Calculated properties

compound  space group  method  result
BaCu2Bi2  P4/nmm  AM05  cell volume 248.1 Å³; number of atoms in the cell 10; volume per atom 24.81 Å³
Fe₂IrH₆  R3̄m  r2SCAN  cell volume (hexagonal axes) 241.4 Å³; number of atoms in the cell 27; volume per atom 8.940 Å³
InGa₂AlSb₄  I4̄  r2SCAN  cell volume 488.1 Å³; number of formula units Z 2; volume per atom 30.51 Å³
Ag₂In₂GeS₆  Cc  r2SCAN  cell volume 1039 Å³; number of atoms in the cell 44
wurtzite MgO  -  PBEsol  cell volume (Z = 2) 47.33 Å³
Pb₂SnHfO₆  R3m  PBE  cell volume (hexagonal axes, Z = 3) 433.7 Å³
Mo₃AlB₈  P6/mmm  r2SCAN  cell volume 103.1 Å³; number of formula units Z 1
L10 PdCu  -  rMS-RPBEl  cell volume (Z = 1) 26.39 Å³
Sb2SSeTe  R3m  PET-MAD-S 1.6+D3(BJ) (machine-learned potential)  cell volume (hexagonal axes, Z = 3) 417.9 Å³; volume per atom 27.86 Å³
Sc₃Cu₄  I4/mmm  SevenNet-0 (machine-learned potential)  cell volume 231.6 Å³; number of formula units Z 2
BaCd₃O₄  Cmmm  r2SCAN  cell volume (Z = 2) 286.5 Å³
AuCu₂Sn₃  P3̄m1  PBEsol  cell volume 235.8 Å³; number of formula units Z 2